Simulation summary

[r2SCAN+U shifted to the HSE06 gap] Fe3Al2Si3O12 in Cc: optical absorption edge at 10 μm⁻¹ (direct transitions only) = 6.21 eV, α_dir(589 nm) = 0.00 per μm, ideal solar cell efficiency for a 0.5 μm thick absorber with direct absorption only = 0.0 %
[HSE06] cubic antiperovskite Sr3SnO, Sn 3d5/2 core electrons (remark: The crystal has few states at the Fermi level, so the lifted electron may raise that level in the supercell, and the energy with it. In r2SCAN such crystals' lines lay up to 0.8 eV above those with the electron taken out): Fermi-referenced EB = 481.86 eV